Simulation summary

[r²SCAN with hybrid band edges] a-Er₂Ti₂O₇/4H-SiC interface (remark: a learned potential made the glass; 4f levels left out): hole barrier height = 2.23 eV
[DFT-r2SCAN] NiInSb (F4̄3m): Re(ε) at 633 nm = 11, ε2 at 633 nm = 44
[DFT-r2SCAN] ordered Sc₂Te₂.₅Se₀.₅ (C2/m): E_f = -1.4 eV atom⁻¹
[DFT-r2SCAN] Ti2TaPd9 (P4/mmm): electric field gradient Vzz at Ti = -0.77 ×10²¹ V/m², Ti quadrupolar asymmetry parameter ηQ = 0.00, abs(CQ) for Ti = 4.61 MHz, highest zero-field quadrupole resonance frequency of the Ti nuclei = 0.987 MHz, electric field gradient Vzz at Ta = -0.52 ×10²¹ V/m², Ta quadrupolar asymmetry parameter ηQ = 0.00
[DFT-r2SCAN] FeB-type YNi (Pnma), (210) surface, no spin: vacuum work function = 3.3 eV
[DFT-HSE06] chalcopyrite ZnSnAs₂ (I4̄2d): a-axis length = 5.880 Å, lattice parameter c = 11.78 Å, crystallographic density Dx = 5.445 g/cm3, average distance from each atom to its closest neighbor = 2.516 Å, shortest Zn–neighbor distance in the first coordination shell = 2.483 Å, longest Zn–neighbour distance in the first coordination sphere = 2.483 Å [experiment: a = 5.851, c = 11.704 Å (chalcopyrite, 298 K), density 5.53 g/cm³ (298 K, pycnometry)]
[r²SCAN with spin–orbit coupling] ordered BaSe₀.₈S₀.₂ (Immm), holes: largest ratio of power factor to scattering time at room temperature = 12 ×10¹⁰ W/(m K² s), largest ratio of power factor to scattering time at 600 K = 33 ×10¹⁰ W/(m K² s), largest ratio of power factor to scattering time at 900 K = 51 ×10¹⁰ W/(m K² s)
[r²SCAN+rVV10] Na₂InAsTe₄ (P2/m): effective electron mass at 8° to the a direction = 0.19 m_0, conduction-band effective mass along b = 0.29 m_0, electron effective mass at 8° from c* = 0.46 m_0
[r²SCAN+rVV10] C₂₄H₂₀Cl₂O₂ (P1̄): energy above the convex hull = 184 meV/atom, atomization energy per atom = 5.11 eV atom⁻¹, crystallographic density Dx = 1.48 g/cm3
[r²SCAN+U] Ba₃Mn₂O₈ (R3̄m), (101̄1) face, terminated by half a plane of Ba over Ba and O, from the bulk band edges: surface electron affinity (EA) = 1.5 eV
[DFT-r2SCAN] YNi₅Si₂ (Immm): elastic stiffness constant C11 = 233 GPa, elastic stiffness constant C12 = 111 GPa, elastic stiffness constant C13 = 127 GPa, elastic stiffness constant C22 = 333 GPa, elastic stiffness constant C23 = 87.6 GPa, elastic stiffness constant C33 = 271 GPa
[r²SCAN with HSE06 band edges] BaGa₄O₇ (Pmn2₁), F_O center, site 4b at 0.13 0.72 0.86: ε(+1/-1) − Ev = 3.92 eV, Ec − ε(+1/-1) = 0.66 eV